NbBa3NaS6 in R-3c by r²SCAN+rVV10 shifted to the HSE06 gap → no(589 nm) 3.44, index of refraction along c at a wavelength of 589 nm 3.31
PtZrHf in Fmmm by r2SCAN → net magnetization 0.025 T, P(EF) -8 %
Ga2Y4O9 in P2_1/c, Zr substitutional on Y, Wyckoff site 4e at 0.27, 0.1, 0.8, growth conditions giving the lowest defect formation energy by r²SCAN with HSE06 band edges (remark: further charges may be stable) → formation energy with the Fermi level at midgap -0.36 eV
cubic calcium fluoride, La substitutional on Ca adjacent to a Na substitutional on Ca by HSE06 (remark: shallow levels aren't counted) → upper limit of the stable charge-state range 1 e
Ba3MgSb2O9 in P63/mmc, (10-10) surface, ending in Ba2O2 (out of Ba2Sb2O2) over 2 O, 2 Sb (out of Ba2Sb2O2) and 4 O by r2SCAN → outward displacement of the outermost O atoms relative to the slab centre 0.02 Å, outward displacement of the outermost Ba atoms relative to the slab centre -0.21 Å
Zr6ON in R32, neutral vacant Zr site, 9d (0.34, 0, 0), Zr-rich chemical potentials by r2SCAN → E_f 2.94 eV
SnPd4Ca2Ge3 in P-4m2 by r2SCAN → Ca 3d projected DOS at the Fermi level (states/eV per Ca atom) 0.34, Pd 4d projected DOS at the Fermi level (states/eV per Pd atom) 0.26, Sn 5s projected DOS at the Fermi level (states/eV per Sn atom) 0.070, Sn 5p projected DOS at the Fermi level (states/eV per Sn atom) 0.36, Ge 4s projected DOS at the Fermi level (states/eV per Ge atom) 0.041, Ge 4p projected DOS at the Fermi level (states/eV per Ge atom) 0.51
Fe2VTa in P4/mmm by r2SCAN → CIELAB lightness 77, colour parameter a* 2, colour coordinate b* 0.00, CIELAB chroma C* 2
ScLiTe2 in R-3m by r2SCAN → computed E_gap 0.84 eV
V2C(110)/Ge(110) interface by r²SCAN+rVV10 → shortest interatomic distance across the interface 2.47 Å, interface dipole potential step ΔV -0.812 eV
Zn3Be2Te5 in R3m by r²SCAN+D4 → effective mass of electrons 0.41 mₑ
Ta2NbMo3 in P4/mmm, neutral Mo-on-Ta antisite, 24-atom cell by LDA → average DOS within approximately ±0.4 eV of the Fermi level 0.675 states/eV per atom